DFT results

Task: estimate the PBEsol result for NiCo4Te10 (C2/m).
Answer: shear modulus of elasticity 34 GPa and E 89 GPa

Task: estimate the r²SCAN+U result for BaFe(SeO<sub>4</sub>)<sub>2</sub> (#2).
Answer: elastic constant C<sub>11</sub> 112 GPa, elastic constant C<sub>12</sub> 37.5 GPa, elastic constant C<sub>13</sub> 36.2 GPa, elastic constant C<sub>22</sub> 105 GPa, elastic constant C<sub>23</sub> 36.7 GPa and elastic constant C<sub>33</sub> 60.3 GPa

Task: estimate the r2SCAN result for Ta<sub>3</sub>W<sub>2</sub>Ir (#123).
Answer: ε<sub>2</sub> at 3 eV excluding the intraband (Drude) term 15 and ε<sub>2</sub> at 5 eV excluding the intraband (Drude) term 18

Q: What does r2SCAN give for CsAl3P6O20 (Aea2)?
A: The average Bader charge of Cs is 0.94 e, the average Bader charge of Al is 2.63 e, the average Bader charge of P is 3.91 e and the average Bader charge of O is -1.61 e.

Task: estimate the r²SCAN+rVV10 result for PdGe<sub>3</sub>Te<sub>4</sub> (#44).
Answer: Te 5s-band center vs. E<sub>F</sub> (occupied states) -11.66 eV, n(Te 5p) per atom summed over filled states 4.1 and Te 5p-band center vs. E<sub>F</sub> (occupied states) -3.42 eV

Task: estimate the HSE06 result for the (100) face of CuNbO<sub>3</sub> (#14) (top layer O, then CuNbO, from the bulk band edges).
Answer: valence band maximum below the vacuum level 6.08 eV

Task: estimate the r²SCAN shifted to the HSE06 gap result for HgThV2O8 (I-4m2).
Answer: long-wavelength refractive index 2.13, clamped-ion dielectric permittivity ε(∞) 4.52, RI at 589 nm 2.19, birefringence Δn at long wavelengths 0.128, birefringence (λ = 589 nm) 0.140 and Abbe number (ν<sub>d</sub>) 23

Q: What does r2SCAN give for the (010) face of Au<sub>4</sub>Ga (#65) (top layer 2 Au, then Ga)?
A: The electron work function is 4.81 eV.